Calculated properties

crystal; symmetry; method; remark; result
ZrAu3Al2; P63/mmc; r2SCAN; -; "elastic constant (C11) 223 GPa; elastic constant (C12) 140 GPa; elastic constant (C13) 99.1 GPa; elastic constant (C33) 178 GPa; elastic constant (C44) 36.9 GPa"
W2Zr2C3; C2/m; r2SCAN; -; "elastic constant (C11) 354 GPa; elastic constant (C12) 140 GPa; elastic constant (C13) 207 GPa; elastic constant (C22) 417 GPa; elastic constant (C23) 107 GPa; elastic constant (C33) 486 GPa"
Bi3GdO4Cl4; Pmm2; r2SCAN+rVV10; -; "elastic constant (C11) 149 GPa; elastic constant (C12) 70.6 GPa; elastic constant (C13) 41.0 GPa; elastic constant (C22) 147 GPa; elastic constant (C23) 37.3 GPa; elastic constant (C33) 51.1 GPa"
RbCsSiTeS2; C2/m; r2SCAN+rVV10; -; "elastic constant (C11) 33.4 GPa; elastic constant (C12) 6.6 GPa; elastic constant (C13) 12.1 GPa; elastic constant (C22) 38.8 GPa; elastic constant (C23) 0.9 GPa; elastic constant (C33) 34.1 GPa"
Zn7MgO8; Cm; r2SCAN; -; "elastic constant (C44) 41.6 GPa; elastic constant (C55) 39.8 GPa; elastic constant (C66) 39.9 GPa; elastic constant (C15) 0.0 GPa; elastic constant (C25) -0.3 GPa; elastic constant (C35) 0.2 GPa"
MnNa6Se4; P6_3mc; r2SCAN+rVV10 and HSE06; -; "elastic constant (C11) 49.0 GPa; elastic constant (C12) 27.2 GPa; elastic constant (C13) 18.3 GPa; elastic constant (C33) 41.1 GPa; elastic constant (C44) 11.8 GPa"
ZrFe6Ga6; Immm; r2SCAN; -; "elastic constant (C11) 253 GPa; elastic constant (C12) 55.9 GPa; elastic constant (C13) 101 GPa; elastic constant (C22) 283 GPa; elastic constant (C23) 56.3 GPa; elastic constant (C33) 269 GPa"
C10H19NO6; P1; r2SCAN+rVV10; -; "elastic constant (C45) 4.1 GPa; elastic constant (C46) 1.7 GPa; elastic constant (C56) 0.6 GPa"
Au2Se4O11; C2/c; r2SCAN; -; "elastic constant (C44) 10.9 GPa; elastic constant (C55) 8.9 GPa; elastic constant (C66) 6.8 GPa; elastic constant (C15) -18.0 GPa; elastic constant (C25) -3.5 GPa; elastic constant (C35) 0.9 GPa"
UK4O5; P-1; r2SCAN; -; "elastic constant (C11) 73.7 GPa; elastic constant (C12) 20.5 GPa; elastic constant (C13) 22.8 GPa; elastic constant (C22) 83.9 GPa; elastic constant (C23) 31.0 GPa; elastic constant (C33) 90.9 GPa"
Ga8Pd4Sr; I4/mmm; r2SCAN; -; "elastic constant (C11) 179 GPa; elastic constant (C12) 71.4 GPa; elastic constant (C13) 62.2 GPa; elastic constant (C33) 171 GPa; elastic constant (C44) 40.9 GPa; elastic constant (C66) 40.4 GPa"
C3H10Mn2N2Se2; Cmc2_1; r2SCAN+rVV10; -; "elastic constant (C11) 65.1 GPa; elastic constant (C12) 22.4 GPa; elastic constant (C13) 21.6 GPa; elastic constant (C22) 35.0 GPa; elastic constant (C23) 9.8 GPa; elastic constant (C33) 42.4 GPa"
chalcopyrite BeSiP2; -; r2SCAN; -; "elastic constant (C11) 175 GPa; elastic constant (C12) 59.8 GPa; elastic constant (C13) 62.0 GPa; elastic constant (C33) 180 GPa; elastic constant (C44) 92.6 GPa; elastic constant (C66) 91.1 GPa"
La6Sb2AsSe3; C2/m; r2SCAN+rVV10; -; "elastic constant (C44) 70.7 GPa; elastic constant (C55) 30.1 GPa; elastic constant (C66) 26.4 GPa; elastic constant (C15) 20.5 GPa; elastic constant (C25) -10.4 GPa; elastic constant (C35) -8.0 GPa"
Ga5Mg7; C2/m; r2SCAN; elastically unstable; elastic constant (C46) -7.5 GPa
Mn3O4; Pbcm; r2SCAN+U; -; "elastic constant (C11) 251 GPa; elastic constant (C12) 87.7 GPa; elastic constant (C13) 88.4 GPa; elastic constant (C22) 271 GPa; elastic constant (C23) 120 GPa; elastic constant (C33) 333 GPa"
Remeika phase Sn13Co4Gd3; -; r2SCAN; -; "elastic constant (C11) 162 GPa; elastic constant (C12) 52.6 GPa; elastic constant (C44) 43.6 GPa"
LaRh2GaSi; I4mm; r2SCAN; -; "elastic constant (C11) 222 GPa; elastic constant (C12) 103 GPa; elastic constant (C13) 79.1 GPa; elastic constant (C33) 157 GPa; elastic constant (C44) 75.2 GPa; elastic constant (C66) 95.7 GPa"
C22H14N4O4; P-1; r2SCAN+rVV10; -; "elastic constant (C45) -4.7 GPa; elastic constant (C46) -2.5 GPa; elastic constant (C56) 1.5 GPa"
InSc2N; P6_3/mmc; r2SCAN; -; "elastic constant (C11) 219 GPa; elastic constant (C12) 62.4 GPa; elastic constant (C13) 49.0 GPa; elastic constant (C33) 218 GPa; elastic constant (C44) 67.5 GPa"
InMn2AgS4; I-42m; r2SCAN; -; "elastic constant (C11) 72.9 GPa; elastic constant (C12) 53.3 GPa; elastic constant (C13) 53.6 GPa; elastic constant (C33) 72.6 GPa; elastic constant (C44) 22.7 GPa; elastic constant (C66) 23.6 GPa"
Ca5SeS4; C2/m; r2SCAN; -; elastic constant (C46) -7.5 GPa
La2ScVS6; P21/c; r2SCAN; -; elastic constant (C46) 2.8 GPa
Mn2VB4; Immm; r2SCAN; -; "elastic constant (C44) 217 GPa; elastic constant (C55) 234 GPa; elastic constant (C66) 233 GPa"
V3NiO8; C2; r2SCAN+U; -; "elastic constant (C11) 23.1 GPa; elastic constant (C12) -0.6 GPa; elastic constant (C13) -5.9 GPa; elastic constant (C22) 8.9 GPa; elastic constant (C23) -3.7 GPa; elastic constant (C33) 9.3 GPa"
Cr5CsSe8; C2/m; r2SCAN; -; "elastic constant (C11) 96.2 GPa; elastic constant (C12) 29.5 GPa; elastic constant (C13) 29.3 GPa; elastic constant (C22) 120 GPa; elastic constant (C23) 30.7 GPa; elastic constant (C33) 90.2 GPa"
Ca5CuAg4; P4/mmm; r2SCAN; -; "elastic constant (C11) 58.3 GPa; elastic constant (C12) 31.6 GPa; elastic constant (C13) 32.0 GPa; elastic constant (C33) 59.2 GPa; elastic constant (C44) 18.7 GPa; elastic constant (C66) 18.5 GPa"
Sn6Ta6La; P6/mmm; r2SCAN; -; "elastic constant (C11) 269 GPa; elastic constant (C12) 85.9 GPa; elastic constant (C13) 66.6 GPa; elastic constant (C33) 268 GPa; elastic constant (C44) 82.2 GPa"
CaNb2O4; Pbcm; r2SCAN; -; "elastic constant (C44) 34.7 GPa; elastic constant (C55) 133 GPa; elastic constant (C66) 62.0 GPa"
Ga7Ca2Ge; P-4m2; r2SCAN; elastically unstable; "elastic constant (C11) 68.9 GPa; elastic constant (C12) 75.9 GPa; elastic constant (C13) 34.9 GPa; elastic constant (C33) 128 GPa; elastic constant (C44) 32.7 GPa; elastic constant (C66) 18.2 GPa"
NaMg2V3O10; P-1; r2SCAN; -; "elastic constant (C11) 142 GPa; elastic constant (C12) 47.3 GPa; elastic constant (C13) 49.3 GPa; elastic constant (C22) 160 GPa; elastic constant (C23) 41.8 GPa; elastic constant (C33) 134 GPa"
Al3Nb2; Fdd2; r2SCAN; -; "elastic constant (C44) 87.4 GPa; elastic constant (C55) 97.6 GPa; elastic constant (C66) 77.0 GPa"